r²SCAN run on Sr3Mg2Cu2As4 in P-3m1, no. 164 finished: constant-volume heat capacity at 50 K = 91 J/(mol K), constant-volume heat capacity at 100 K = 187 J/(mol K), constant-volume heat capacity at 200 K = 245 J/(mol K), constant-volume heat capacity at 298 K = 261 J/(mol K), constant-volume heat capacity at 600 K = 271 J/(mol K), constant-volume heat capacity at 1000 K = 273 J/(mol K)
r2SCAN+rVV10 run on vacancy-ordered double perovskite Rb2ZrCl6 finished: constant-volume heat capacity at 50 K = 104.4 J/(mol K), constant-volume heat capacity at 100 K = 160.2 J/(mol K), constant-volume heat capacity at 200 K = 200.7 J/(mol K), constant-volume heat capacity at 298 K = 212.4 J/(mol K), constant-volume heat capacity at 600 K = 221.4 J/(mol K), constant-volume heat capacity at 1000 K = 223.2 J/(mol K)
r²SCAN run on Na3Gd(CO3)3 in Ama2, no. 40 finished: constant-volume heat capacity at 50 K = 53 J/(mol K), constant-volume heat capacity at 100 K = 141 J/(mol K), constant-volume heat capacity at 200 K = 222 J/(mol K), constant-volume heat capacity at 298 K = 264 J/(mol K), constant-volume heat capacity at 600 K = 336 J/(mol K), constant-volume heat capacity at 1000 K = 371 J/(mol K)
r2SCAN+U run on Mn2CrTaO6 in R3 finished: constant-volume heat capacity at 50 K = 26 J/(mol K), constant-volume heat capacity at 100 K = 78 J/(mol K), constant-volume heat capacity at 200 K = 154 J/(mol K), constant-volume heat capacity at 298 K = 193 J/(mol K), constant-volume heat capacity at 600 K = 232 J/(mol K), constant-volume heat capacity at 1000 K = 243 J/(mol K)
r²SCAN run on double perovskite La2ZnRhO6 finished: constant-volume heat capacity at 50 K = 38 J/(mol K), constant-volume heat capacity at 100 K = 96 J/(mol K), constant-volume heat capacity at 200 K = 172 J/(mol K), constant-volume heat capacity at 298 K = 206 J/(mol K), constant-volume heat capacity at 600 K = 237 J/(mol K), constant-volume heat capacity at 1000 K = 245 J/(mol K)
r2SCAN+rVV10 run on AlTe in P63/mmc, no. 194 finished: constant-volume heat capacity at 50 K = 17.4 J/(mol K), constant-volume heat capacity at 100 K = 29.6 J/(mol K), constant-volume heat capacity at 200 K = 41.8 J/(mol K), constant-volume heat capacity at 298 K = 45.8 J/(mol K), constant-volume heat capacity at 600 K = 48.8 J/(mol K), constant-volume heat capacity at 1000 K = 49.4 J/(mol K)
r2SCAN+U run on NaMnSi2O6 in C2/c finished: constant-volume heat capacity at 50 K = 15 J/(mol K), constant-volume heat capacity at 100 K = 58 J/(mol K), constant-volume heat capacity at 200 K = 126 J/(mol K), constant-volume heat capacity at 298 K = 166 J/(mol K), constant-volume heat capacity at 600 K = 219 J/(mol K), constant-volume heat capacity at 1000 K = 237 J/(mol K)
r2SCAN+rVV10 run on LuOBr in P4/nmm, no. 129 finished: constant-volume heat capacity at 50 K = 24.0 J/(mol K), constant-volume heat capacity at 100 K = 41.4 J/(mol K), constant-volume heat capacity at 200 K = 57.0 J/(mol K), constant-volume heat capacity at 298 K = 64.5 J/(mol K), constant-volume heat capacity at 600 K = 71.7 J/(mol K), constant-volume heat capacity at 1000 K = 73.8 J/(mol K)